Computed values

When Ag3PtF8 (space group C222) is calculated with r2SCAN, the ΔE_f is -1.36 eV/atom. We ran r2SCAN+SOC on Al1 As3 Ga3 N1 (space group Amm2, #38) (remark: doubtful: it includes the strain energy of another functional's geometry) and found that its ΔE_f is -0.29 eV/atom. We ran r2SCAN on Mg2Pt5ZnSi2 (space group P4/mbm) and found that its ΔE_f is -0.70 eV/atom. We ran PET-MAD-S 1.6 (machine-learned potential) on Cd4 S2 Te3 Zn1 (space group R3m, #160) and found that its ΔE_f is -0.64 eV/atom. We ran r2SCAN+U on Rb2Ni(SeO4)2·6H2O (space group P21/c, #14) and found that its ΔE_f is -1.22 eV/atom. When C1 Ca2 Ir1 Zn1 (space group P4/mmm, #123) is calculated with r2SCAN, the ΔE_f is -0.33 eV/atom. When Ca2 La1 O6 Sb1 (space group R-3, #148) is calculated with r2SCAN, the ΔE_f is -2.83 eV/atom. We ran r2SCAN on CsCl-type FeRh and found that its ΔE_f is -0.23 eV/atom.